[r2SCAN+rVV10] TlYGeS4 (P2_1/m): electrons per atom (filled shells, Ge 4p) = 2.2, electrons per atom (filled shells, S 3p) = 4.6, band centre from the valence band top (filled shells, S 3p) = -2.06 eV
[r²SCAN] Pd4SnGe (Pnma): electrons per atom (filled shells, Pd 4d) = 9.3, band centre from the Fermi level (filled shells, Pd 4d) = -3.23 eV, electrons per atom (filled shells, Sn 5s) = 1.4, band centre from the Fermi level (filled shells, Sn 5s) = -8.10 eV, electrons per atom (filled shells, Sn 5p) = 2.6, band centre from the Fermi level (filled shells, Sn 5p) = -3.81 eV
[r2SCAN+rVV10] Rb2TaSeCl5 (I4mm): electrons per atom (filled shells, Rb 4p) = 6.0, band centre from the valence band top (filled shells, Rb 4p) = -9.58 eV, electrons per atom (filled shells, Ta 5d) = 3.4, electrons per atom (filled shells, Se 4p) = 4.5, band centre from the valence band top (filled shells, Se 4p) = -0.92 eV, electrons per atom (filled shells, Cl 3p) = 5.5
[r²SCAN] Mg4PtGa3 (Pmm2): electrons per atom (filled shells, Pt 5d) = 9.3, band centre from the Fermi level (filled shells, Pt 5d) = -3.46 eV, electrons per atom (filled shells, Ga 4s) = 1.4, band centre from the Fermi level (filled shells, Ga 4s) = -6.46 eV, electrons per atom (filled shells, Ga 4p) = 2.9, band centre from the Fermi level (filled shells, Ga 4p) = -3.09 eV
[r²SCAN] Cu5Zn5Ga2 (R-3m): electrons per atom (filled shells, Cu 3d) = 9.8, band centre from the Fermi level (filled shells, Cu 3d) = -3.53 eV, electrons per atom (filled shells, Zn 3d) = 10, band centre from the Fermi level (filled shells, Zn 3d) = -7.73 eV, electrons per atom (filled shells, Ga 4s) = 1.5, band centre from the Fermi level (filled shells, Ga 4s) = -6.98 eV
[r2SCAN+U] Cs3PuF7 (Cm): electrons per atom (filled shells, F 2p) = 5.6, band centre from the valence band top (filled shells, F 2p) = -2.43 eV
[r²SCAN] Ag5Ga3 (P-4m2): electrons per atom (filled shells, Ag 4d) = 9.8, band centre from the Fermi level (filled shells, Ag 4d) = -5.35 eV, electrons per atom (filled shells, Ga 4s) = 1.4, band centre from the Fermi level (filled shells, Ga 4s) = -6.31 eV, electrons per atom (filled shells, Ga 4p) = 2.4, band centre from the Fermi level (filled shells, Ga 4p) = -3.81 eV
[r²SCAN] U3Ru4Al12 (P6_3/mmc): electrons per atom (filled shells, Al 3p) = 2.0, band centre from the Fermi level (filled shells, Al 3p) = -3.44 eV
[r²SCAN] Na5Sn2 (R-3m): electrons per atom (filled shells, Sn 5s) = 1.6, band centre from the Fermi level (filled shells, Sn 5s) = -7.03 eV, electrons per atom (filled shells, Sn 5p) = 3.6, band centre from the Fermi level (filled shells, Sn 5p) = -1.69 eV
[r2SCAN+U] BaNi2Sc8O15 (Cmc2_1): electrons per atom (filled shells, O 2p) = 5.0, band centre from the valence band top (filled shells, O 2p) = -2.12 eV
[r²SCAN] CaLaPd8B2 (P6/mmm): electrons per atom (filled shells, B 2p) = 2.4, band centre from the Fermi level (filled shells, B 2p) = -4.67 eV
[r2SCAN+rVV10] B3N3H3Br3 (Pnma): electrons per atom (filled shells, Br 4p) = 5.2, band centre from the valence band top (filled shells, Br 4p) = -1.35 eV
[r²SCAN] Y3AuC (Pnma): electrons per atom (filled shells, Y 4d) = 2.0, electrons per atom (filled shells, Au 5d) = 9.6, band centre from the Fermi level (filled shells, Au 5d) = -4.94 eV, electrons per atom (filled shells, C 2p) = 3.4, band centre from the Fermi level (filled shells, C 2p) = -1.97 eV
[r2SCAN+rVV10] C10H24N2O4 (C2/m): electrons per atom (filled shells, N 2p) = 3.9, band centre from the valence band top (filled shells, N 2p) = -6.91 eV
[r²SCAN] Pd12Ag3Ge (P4/mmm): electrons per atom (filled shells, Ge 4p) = 2.5, band centre from the Fermi level (filled shells, Ge 4p) = -4.48 eV
[r²SCAN] U2As (P2_1/m): electrons per atom (filled shells, U 6d) = 2.6, electrons per atom (filled shells, U 5f) = 3.1, band centre from the Fermi level (filled shells, U 5f) = -0.87 eV, electrons per atom (filled shells, As 4s) = 1.3, band centre from the Fermi level (filled shells, As 4s) = -11.19 eV, electrons per atom (filled shells, As 4p) = 3.2
[r2SCAN+rVV10] Cu2MnSnTe4 (I-42m): electrons per atom (filled shells, Sn 5p) = 2.2, electrons per atom (filled shells, Te 5s) = 1.8, band centre from the valence band top (filled shells, Te 5s) = -11.74 eV, electrons per atom (filled shells, Te 5p) = 4.6, band centre from the valence band top (filled shells, Te 5p) = -3.23 eV
[r2SCAN+rVV10] Pb4HgBr8 (C2/m): electrons per atom (filled shells, Pb 6s) = 2.0, band centre from the valence band top (filled shells, Pb 6s) = -7.32 eV, electrons per atom (filled shells, Pb 6p) = 1.4, electrons per atom (filled shells, Hg 5d) = 10, band centre from the valence band top (filled shells, Hg 5d) = -4.05 eV, electrons per atom (filled shells, Br 4p) = 5.4
[r2SCAN+rVV10] La3PtBi (Pnma): electrons per atom (filled shells, Bi 6s) = 1.6, band centre from the Fermi level (filled shells, Bi 6s) = -10.85 eV, electrons per atom (filled shells, Bi 6p) = 3.6, band centre from the Fermi level (filled shells, Bi 6p) = -2.38 eV
[r²SCAN] MoRhPt (I4mm): electrons per atom (filled shells, Mo 4d) = 5.1, band centre from the Fermi level (filled shells, Mo 4d) = -3.05 eV, electrons per atom (filled shells, Rh 4d) = 8.2, band centre from the Fermi level (filled shells, Rh 4d) = -2.91 eV, electrons per atom (filled shells, Pt 5d) = 8.8, band centre from the Fermi level (filled shells, Pt 5d) = -3.97 eV
[r²SCAN] LaAu4Ga2Al (R-3m): electrons per atom (filled shells, La 5d) = 2.2, band centre from the Fermi level (filled shells, La 5d) = -2.57 eV, electrons per atom (filled shells, La 4f) = 0.2, band centre from the Fermi level (filled shells, La 4f) = -2.18 eV, electrons per atom (filled shells, Au 5d) = 9.6, band centre from the Fermi level (filled shells, Au 5d) = -5.28 eV
[r2SCAN+rVV10] C13H11ClF3NO2 (P-1): electrons per atom (filled shells, N 2p) = 3.5, band centre from the valence band top (filled shells, N 2p) = -5.75 eV, electrons per atom (filled shells, Cl 3p) = 5.0, band centre from the valence band top (filled shells, Cl 3p) = -3.07 eV, electrons per atom (filled shells, F 2p) = 5.1, band centre from the valence band top (filled shells, F 2p) = -6.01 eV
[r²SCAN] TiCuSi2 (P4/nmm): electrons per atom (filled shells, Ti 3d) = 3.2, band centre from the Fermi level (filled shells, Ti 3d) = -1.91 eV, electrons per atom (filled shells, Cu 3d) = 9.7, band centre from the Fermi level (filled shells, Cu 3d) = -3.72 eV, electrons per atom (filled shells, Si 3p) = 3.0, band centre from the Fermi level (filled shells, Si 3p) = -3.72 eV
[r²SCAN] ZrNiPdSn (F-43m): electrons per atom (filled shells, Zr 4d) = 3.1, band centre from the Fermi level (filled shells, Zr 4d) = -2.82 eV, electrons per atom (filled shells, Ni 3d) = 8.9, band centre from the Fermi level (filled shells, Ni 3d) = -1.75 eV, electrons per atom (filled shells, Pd 4d) = 9.3, band centre from the Fermi level (filled shells, Pd 4d) = -3.88 eV